According to r2SCAN+U, Ni2NbBO6 [Pnma] has a C$_{V}$ at 50 K of 14 J/(mol K), a C$_{V}$ at 100 K of 56 J/(mol K), a C$_{V}$ at 200 K of 127 J/(mol K), a C$_{V}$ at 298 K of 170 J/(mol K), a C$_{V}$ at 600 K of 222 J/(mol K) and a C$_{V}$ at 1000 K of 239 J/(mol K).